DFT results

According to PET-OMAD-S (machine-learned potential), TaPd2 (Immm) has a lowest zone-center optical phonon frequency (negative if imaginary) of 116.0 cm-1, an average linear CTE at 300 K of 9.394 ×10⁻⁶ K⁻¹, an average Grüneisen parameter at 300 K of 2.320, a heat capacity at constant pressure (300 K) of 73.17 J/(mol K) and a S at 298.15 K of 108.21 J/(mol K).
According to PET-OMAD-S (machine-learned potential), CdCN$_{2}$ (R-3m) has a lowest zone-center optical phonon frequency (negative if imaginary) of 192.1 cm-1, an average linear CTE at 300 K of 10.00 ×10⁻⁶ K⁻¹, a CTE perpendicular to c at 300 K of 8.184 ×10⁻⁶ K⁻¹, a c-axis coefficient of thermal expansion (CTE) at 300 K of 13.64 ×10⁻⁶ K⁻¹, an average Grüneisen parameter at 300 K of 1.136 and a heat capacity at constant pressure (300 K) of 71.44 J/(mol K).